Computed values

Compound & Symmetry & Case & Method & Remark & Volume [Å³ per atom] \\
\hline
Hg3 Se5 Te1 Zn3 & P3m1, No. 156 & - & PBEsol & - & 27 \\
silver magnesium gallium sulfide (AgMg$_{2}$GaS$_{4}$) & I-42m, No. 121 & - & r2SCAN & - & 22 \\
cesium magnesium titanium silicide (Cs$_{2}$MgTiSi$_{2}$) & P-4m2, No. 115 & - & r2SCAN & - & 31 \\
intermetallic Rh$_{4}$Fe & R-3m, No. 166 & at 12 GPa & r2SCAN & doubtful & 13 \\